{"formula": "CePdBi", "sg": "F-43m, cubic", "xc": "GW (G0W0 from HSE06)", "calculated band gap Eg [eV]": 0.49}
{"formula": "Au2Al(100) slab", "sg": "Pnma, orthorhombic", "case": "6.8 Å film", "xc": "MACE-MPA-0 (machine-learned potential)", "specific surface energy [J/m^2]": 0.95}
{"formula": "Ti3MnCo2", "sg": "P4/mmm, tetragonal", "xc": "r2SCAN meta-GGA", "normalized volume derivative of the magnetic moment, (V/M)(dM/dV)": 4.19, "incompressibility K [GPa]": 169}
{"formula": "HgS2O6F2", "sg": "P-3, trigonal", "xc": "r²SCAN+rVV10", "E_f [eV per atom]": -1.42}
{"formula": "NiN4H6O4", "sg": "C2/m, monoclinic", "case": "at 2 GPa", "xc": "HSE06 hybrid DFT", "absorption edge at α = 10 μm⁻¹ [eV]": 4.067, "R at 589 nm [%]": 9.896, "refractive index n (λ = 589 nm)": 1.918, "imaginary refractive index (589 nm)": 0.000, "refractive index n (λ = 193 nm)": 1.634, "imaginary refractive index (193 nm)": 0.747}
{"formula": "Tb3Ni7B2", "sg": "P63/mmc, hexagonal", "xc": "r2SCAN meta-GGA", "optical reflectivity R at 450 nm [%]": 55, "optical reflectivity R at 550 nm [%]": 53, "optical reflectivity R at 633 nm [%]": 59, "optical reflectivity R at 650 nm [%]": 60}
{"formula": "LiTiPt2", "sg": "P4/mmm, tetragonal", "xc": "PBEsol+DMFT", "largest local d moment surviving at long times in the paramagnet [μ_B]": 0.136, "largest instantaneous d-shell moment m_inst [μ_B]": 1.551, "quasiparticle mass renormalization": 1.107}
{"formula": "MgLa2Pt3Zn4", "sg": "C222, orthorhombic", "case": "zinc-site silver (site 1 of 3), 1 in 12", "xc": "DFT (PBEsol)", "density of states within about 0.4 eV of the Fermi energy [states/eV per atom]": 0.503}
{"formula": "Cu2AuGe4", "sg": "C2/m, monoclinic", "xc": "r2SCAN meta-GGA", "worst-axis ρ0λ [×10⁻¹⁶ Ω m²]": 10.6}
{"formula": "MgCo2B2", "sg": "I4/mmm, tetragonal", "xc": "r2SCAN meta-GGA", "shear elastic modulus [GPa]": 117, "elastic modulus [GPa]": 292, "Poisson's ratio ν": 0.25, "ρ [g/cm³]": 5.65, "incompressibility K [GPa]": 193, "elastic anisotropy index Aᵁ": 0.38}
{"formula": "Ca3Pd2In9", "sg": "Immm, orthorhombic", "xc": "r2SCAN meta-GGA", "worst-axis ρ0λ [×10⁻¹⁶ Ω m²]": 31.3}
{"formula": "SrSn3Te4", "sg": "P4/mmm, tetragonal", "xc": "r²SCAN+rVV10", "remark": "has imaginary modes", "most negative vibrational frequency of the lattice [1/cm]": -46, "upper limit of the phonon spectrum [1/cm]": 165, "highest zone-center longitudinal optical phonon frequency [1/cm]": 160}
{"formula": "Sc5RhIn4(101) slab", "sg": "P4/mmm, tetragonal", "case": "12.5 Å film", "xc": "HSE06 hybrid DFT", "density of states within about 0.2 eV of the Fermi energy [states/eV per atom]": 0.412, "largest local magnetic moment (spin contribution) [μ_B]": 0.519}
{"formula": "CuZn2Ta2O8", "sg": "C2/c, monoclinic", "xc": "r²SCAN+U", "net spin moment [μB/atom]": 0.08}
{"formula": "PtAg3", "sg": "Pm-3m, cubic", "xc": "WC", "remark": "doubtful: it includes the strain energy of another functional's geometry", "relative energy E_rel (reference: I4/mmm structure) [meV atom⁻¹]": -5.16}
{"formula": "Fe7Ni", "sg": "Im-3m, cubic", "xc": "r²SCAN + spin-orbit coupling", "mL(Ni) with spins along the a direction [μ_B]": 0.063}
{"formula": "FrOs2O6", "sg": "Fd-3m, cubic", "xc": "r2SCAN meta-GGA", "remark": "without LO-TO splitting", "highest optical phonon frequency at Γ [1/cm]": 693}
{"formula": "cotunnite-type CdF2", "xc": "r2SCAN meta-GGA", "ε(0)": 11.5, "experiment": "CdF2 (Fm-3m): static permittivity = 8.33 (300 K, 100 kHz to 10 MHz)"}
{"formula": "In3GaBi4", "sg": "P-43m, cubic", "xc": "r²SCAN+rVV10", "V/N [A^3/atom]": 32.3}
{"formula": "Ni3(SeO3)3·H2O", "sg": "P-1, triclinic", "xc": "r²SCAN+U", "mean Bader basin volume V_Bader of Ni [Å³]": 9.2, "mean Bader basin volume V_Bader of H [Å³]": 1.5, "mean Bader basin volume V_Bader of Se [Å³]": 17.2, "mean Bader basin volume V_Bader of O [Å³]": 13.8}
{"formula": "BeGa2SiN4", "sg": "I-42m, tetragonal", "xc": "HSE06 hybrid DFT", "calculated smallest valence-to-conduction band separation at the same k-point [eV]": 4.86, "calculated band gap with SOC [eV]": 4.68}
{"formula": "kotulskite (PdTe)", "sg": "P63/mmc, hexagonal", "case": "neutral palladium monovacancy, Pd-rich", "xc": "r2SCAN meta-GGA", "ΔEf [eV]": 0.42}
{"formula": "Y4Hf3", "sg": "I4/mmm, tetragonal", "xc": "HSE06 hybrid DFT", "remark": "doubtful: it relaxed to a cell whose proportions differ from the given one's by over 8%", "E_f [eV per atom]": 0.16}
{"formula": "In7AlAs8", "sg": "F-43m, cubic", "xc": "r²SCAN+rVV10", "calculated band gap Eg [eV]": 0.41}
{"formula": "K2S3(110) covered by KCl(100)", "xc": "r²SCAN+rVV10 with HSE06 band edges", "valence-band offset (KCl minus K2S3) [eV]": -2.81, "conduction-band offset (KCl minus K2S3) [eV]": 1.42}
{"formula": "LaHfN2", "sg": "R-3m, rhombohedral", "xc": "r2SCAN meta-GGA", "remark": "metallic, and in good metals electrons carry most of the heat", "electronic heat conductivity λe at room temperature by the Wiedemann–Franz–Lorenz law [W/m-K]": 34, "B/G": 1.56, "speed of longitudinal sound waves [km s⁻¹]": 6.00, "transverse elastic wave velocity vt [km s⁻¹]": 3.53, "Debye-averaged speed of sound [km s⁻¹]": 3.91, "T_Debye [K]": 480, "minimum lattice thermal conductivity [W/m-K]": 1.2}
{"formula": "TiFe3Co4", "sg": "Pmmm, orthorhombic", "xc": "r2SCAN meta-GGA", "Re(ε) at 633 nm": 6.0, "dielectric loss factor ε″ at 633 nm wavelength": 27}
{"formula": "Tl3CeBi2Se6", "sg": "C2/m", "xc": "r²SCAN+rVV10", "electron band mass [m_e]": 0.25}
{"formula": "Rh7Pt2(0001) slab", "sg": "P-31m, trigonal", "xc": "r2SCAN meta-GGA", "specific surface energy [J/m^2]": 1.98}
{"formula": "Cs2SrGeBr6", "sg": "Fm-3m", "xc": "r²SCAN+rVV10", "zz component of the Cs electric-field-gradient tensor in its principal axis system [×10²¹ V/m²]": 0.00, "zz component of the Sr electric-field-gradient tensor in its principal axis system [×10²¹ V/m²]": 0.00, "zz component of the Ge electric-field-gradient tensor in its principal axis system [×10²¹ V/m²]": 0.00, "zz component of the Br electric-field-gradient tensor in its principal axis system [×10²¹ V/m²]": 15.6, "EFG asymmetry parameter η at the Br site": 0.00, "Br NQCC (absolute value) [MHz]": 116}
{"formula": "Si0.933Tc0.067C", "sg": "F-43m, cubic", "case": "random alloy", "xc": "r2SCAN meta-GGA", "E_mix [meV atom⁻¹]": 74.5, "regular solution parameter Ω [eV per shared site]": 2.393, "net spin magnetic moment per atom [μB/atom]": 0.03, "ρ [g/cm³]": 3.53, "excess volume relative to Vegard's law [%]": 0.6}
{"formula": "TiMnPt2", "sg": "P4/mmm", "xc": "r2SCAN meta-GGA", "colour parameter L*": 83, "CIE a*": -2, "b* coordinate in CIELAB colour space": 3, "CIELAB chroma": 3}